First-principles data

| compound | symmetry | system | functional | remark | result |
|---|---|---|---|---|---|
| quartz (SiO2) | #154 | S–C complex (SO–CSi) | hybrid DFT (HSE06) | C_Si–S_O can rearrange into a lower defect; the host may rearrange around C_Si–S_O(+2); S_O(+2) may not be converged; the host may rearrange around S_O(+2) | pairing energy (energy released on pairing) for Fermi energy at the valence band edge 1.80 eV |
| RbKTlCl3 | P21/m | - | r²SCAN+rVV10 shifted to the HSE06 gap | - | direct absorption edge (α = 1 μm⁻¹) 4.17 eV; calculated onset–gap separation (E_onset − E_gap) 0.13 eV; direct absorption edge (α = 10 μm⁻¹) 4.19 eV; direct absorption coefficient at 589 nm 0.00 per μm; ideal solar cell efficiency η (thickness L = 0.5 μm, direct absorption) 0.0 % |